| Formula | Space group | Functional | Result |
|---|---|---|---|
| CaLaRh2Ga4 | Amm2 | DFT-r2SCAN | unscreened plasma frequency 4.11 eV; √⟨v_F²⟩ 5.38 ×10⁵ m/s; product of resistivity and mean free path 16.3 ×10⁻¹⁶ Ω m²; smallest intraband plasma frequency 3.82 eV; highest plasma frequency ω_p in any direction 4.51 eV; ρλ along the most favorable axis 13.7 ×10⁻¹⁶ Ω m² |
| Ti8MnFe5Pd2 | I4/mmm | BEEF-vdW | mean density of states in a window of roughly ±0.4 eV centred on E_F 0.790 states/eV per atom; spin polarisation near the Fermi level 7.64 %; maximum local spin moment 0.368 Bohr magnetons |